Simulation summary

According to r2SCAN+U, monoclinic LiMnPO₅ (C2, no. 5) has a formation energy of -2.23 eV per atom.

At the r2SCAN meta-GGA level, hexagonal CuZn₃ (P6₃/mmc, no. 194) shows a formation energy of -0.09 eV per atom. In experiments on CuZn3 (phase not stated), the formation enthalpy is -30.1 kJ/mol, or -0.0781 eV/atom (298 K).

At the r2SCAN meta-GGA level, a 2D form of Nb₂W₂S₄Te₃Se (remark: doubtful: it includes the strain energy of another functional's geometry) shows a formation energy of -0.67 eV per atom.

At the DFT (PBE) level, Na2CO3 (P63/mcm) shows a formation energy of -1.72 eV per atom. When Na2CO3 (C2/m) is measured, the formation enthalpy is -1.9531 eV/atom (298.15 K).

According to DFT (PBE), half-Heusler HfNiSi has a formation energy of -0.78 eV per atom.

According to HSE06+D3, PbFCl-type lead fluoride iodide has a formation energy of -1.55 eV per atom.

At the r2SCAN meta-GGA level, tetragonal Nb₄FeGe (P4/mcc, no. 124) shows a formation energy of -0.17 eV per atom.

At the r2SCAN+rVV10 level, SrGeSe2 (Cc) shows a formation energy of -1.28 eV per atom.

At the r2SCAN+rVV10 level, rhombohedral Li₂GeWO₆ (R3, no. 146) shows a formation energy of -2.21 eV per atom.

At the r2SCAN+rVV10 level, Na4AsI (I41/amd) shows a formation energy of -0.82 eV per atom.

According to DFT (PBEsol), tetragonal YTiGe (P4/nmm, no. 129) has a formation energy of -0.76 eV per atom.

At the revTPSS level, monoclinic Ta₂NbWO₆ (Cm, no. 8) (remark: doubtful: it includes the strain energy of another functional's geometry) shows a formation energy of -2.00 eV per atom.

According to r2SCAN meta-GGA, rhombohedral Li₃CuS₂ (R3̄c, no. 167) has a formation energy of -1.12 eV per atom.

At the r2SCAN meta-GGA level, Heusler LuPd₂Pb shows a formation energy of -0.72 eV per atom.

According to r2SCAN meta-GGA, cubic CsBaPaZrO₆ (F4̄3m, no. 216) has a formation energy of -3.40 eV per atom.

At the r2SCAN+rVV10 level, gamma-chromium(III) oxyhydroxide (Cmc2₁, no. 36) shows a formation energy of -1.96 eV per atom. Experiment gives Cr2O3(H2O) (phase not stated) a formation enthalpy of -358 kcal/mol (298 K).

At the r2SCAN meta-GGA level, rhombohedral Zr₂SnB₂ (R3̄m, no. 166) shows a formation energy of -0.80 eV per atom.

According to r2SCAN meta-GGA, double perovskite BaHoCo₂O₅ (P4/mmm, no. 123) has a formation energy of -2.34 eV per atom.

At the DFT (PBE) level, tetragonal LaCo₂Ni₂B₄ (P4₂, no. 77) shows a formation energy of -0.40 eV per atom.

According to HSE06 hybrid DFT, monoclinic Mg₂GeAs₂ (Cm, no. 8) has a formation energy of -0.33 eV per atom.

At the r2SCAN+D4 level, monoclinic Hg₅O₄Cl₂ (C2/m, no. 12) shows a formation energy of -0.51 eV per atom.

According to DFT (PBE), orthorhombic Li₂NiBN (Cmcm, no. 63) has a formation energy of -0.46 eV per atom.

At the vdW-DF3-opt2 level, rhombohedral Y₂CF₂ (R3̄m, no. 166) shows a formation energy of -2.52 eV per atom.

According to r2SCAN meta-GGA, orthorhombic Zr₄NiAl₃ (Amm2, no. 38) (ISPIN = 1) has a formation energy of -0.47 eV per atom.